Computed values

According to r²SCAN, cubic W2Fe21B6 in #225 has a density of 8.81 g/cm^3, a ΔE vs. competing phases of 53 meV per atom, an atomization energy per atom of 5.32 eV per atom and a density of states at the Fermi level of 0.43 per eV per atom. According to r²SCAN, ZrPtPd2 in P4/mmm has a density of 12.87 g/cm^3, a mean nearest-neighbour distance of 2.820 Å, a length of lattice vector a of 3.988 Å, a c-axis lattice parameter of 4.051 Å and a mean distance between the zirconium site and the 12 closest atoms of 2.835 Å. At the r²SCAN level, trigonal AgCuGeF6 in #163 shows a density of 4.77 g/cm^3. According to r²SCAN, tetragonal Sr16Y7ScTa8O48 in #87 has a density of 6.35 g/cm^3, a ΔE vs. competing phases of 17 meV per atom and an atomization energy per atom of 6.71 eV per atom. At the r²SCAN level, orthorhombic Ti3TaSiB7 in #63 shows a density of 6.39 g/cm^3, a ΔE vs. competing phases of 26 meV per atom, an atomization energy per atom of 6.80 eV per atom and a density of states at the Fermi level of 0.13 per eV per atom. At the a learned potential level, non-crystalline Si0.94Ti0.06OxNy (N/(N+O) = 0.14) shows a density of 2.400 g/cm^3, an atomic number density of 70.712 atoms/nm³ and an average cation CN of 4.023. At the r²SCAN+rVV10 level, non-crystalline Zn0.66Al0.34O1.17 (remark: a learned potential made the glass) shows a density of 4.528 g/cm^3, a Young's modulus of elasticity of 101.415 GPa, a mean coordination of the cations of 4.135, an average bond distance of 1.907 Å and a formation energy per atom (E_form) of -2.191 eV per atom. At the r²SCAN+rVV10 level, trigonal Ga3MoTe5 in #149 shows a density of 5.86 g/cm^3, a ΔE vs. competing phases of 14 meV per atom and an atomization energy per atom of 3.43 eV per atom. According to r²SCAN, tetragonal IrPt3Si2 in #115 has a density of 15.24 g/cm^3, a ΔE vs. competing phases of -35 meV per atom, an atomization energy per atom of 6.37 eV per atom and a density of states at the Fermi level of 0.14 per eV per atom. According to r²SCAN+rVV10, amorphous Zr52Y48 oxide (remark: a learned potential made the glass) has a density of 5.26 g/cm^3. According to r²SCAN+rVV10, non-crystalline In0.45Zn0.3Sn0.25O1.475 (remark: a learned potential made the glass) has a density of 6.459 g/cm^3, a Young's modulus of elasticity of 104 GPa, a mean coordination of the cations of 5.26, an average bond distance of 2.089 Å and a formation energy per atom (E_form) of -1.72 eV per atom. According to r²SCAN+rVV10, non-crystalline Si0.95Ge0.05O2 (remark: a learned potential made the glass; the cells have voids) has a density of 2.24 g/cm^3. According to r²SCAN+rVV10, non-crystalline Zr0.67Hf0.33OxNy (N/(N+O) = 0.38) (remark: a learned potential made the glass) has a density of 6.934 g/cm^3, a Young's modulus of elasticity of 146.859 GPa, a mean coordination of the cations of 6.027, an average bond distance of 2.145 Å and a formation energy per atom (E_form) of -2.864 eV per atom. According to r²SCAN+rVV10, melt-quenched amorphous 41.8Ta2O5–58.2HfO2 (mol%) (remark: a learned potential made the glass) has a density of 8.14 g/cm^3. According to r²SCAN, rhombohedral NaHg in #166 has a density of 7.042 g/cm^3, a mean nearest-neighbour distance of 3.177 Å, a length of lattice vector a of 3.536 Å, a c-axis lattice parameter of 14.61 Å and a minimum distance from Hg to any other atom of 3.177 Å. At the r²SCAN level, a-W33Zr67 (remark: a learned potential made the glass; some cells are partly ordered) shows a density of 9.71 g/cm^3. At the HSE06+D3 level, rhombohedral bromine in #166 shows a density of 3.302 g/cm^3, a mean nearest-neighbour distance of 2.281 Å, a length of lattice vector a of 4.337 Å, a c-axis lattice parameter of 14.80 Å and an average distance from the Br site to its first coordination shell of 2.281 Å. Measurements on Br2 (orthorhombic, Cmce) find a density of 4.05 g/cm³ (123 K). At the r²SCAN level, tetragonal FeAlGe in #107 shows a density of 6.57 g/cm^3, a ΔE vs. competing phases of 122 meV per atom, an atomization energy per atom of 4.09 eV per atom and a density of states at the Fermi level of 0.23 per eV per atom. According to r²SCAN+D3(BJ), trigonal W2Ti2S7Se in #156 has a density of 5.638 g/cm^3, a mean nearest-neighbour distance of 2.422 Å, a length of lattice vector a of 3.254 Å, a c-axis lattice parameter of 24.63 Å and a mean distance between the titanium site and the 6 closest atoms of 2.434 Å. At the r²SCAN+rVV10 level, non-crystalline Sn0.79Al0.07In0.07Zn0.07O1.86 (remark: a learned potential made the glass) shows a density of 6.41 g/cm^3. According to r²SCAN, monoclinic SrNb2O5 in #10 has a density of 5.53 g/cm^3, a ΔE vs. competing phases of 19 meV per atom, an atomization energy per atom of 6.62 eV per atom and a density of states at the Fermi level of 0.15 per eV per atom. At the r²SCAN level, monoclinic Tc5RuSb in #11 (nonmagnetic calculation) shows a density of 10.52 g/cm^3, an atomization energy per atom of 5.74 eV per atom and a density of states at the Fermi level of 0.795 per eV per atom. According to r²SCAN, rhombohedral Zr3O2 in #160 has a density of 6.76 g/cm^3, a ΔE vs. competing phases of 31 meV per atom and an atomization energy per atom of 6.87 eV per atom. At the r²SCAN level, BeGeAs2 in I-42d shows a density of 4.85 g/cm^3 and a ΔE vs. competing phases of -64 meV per atom.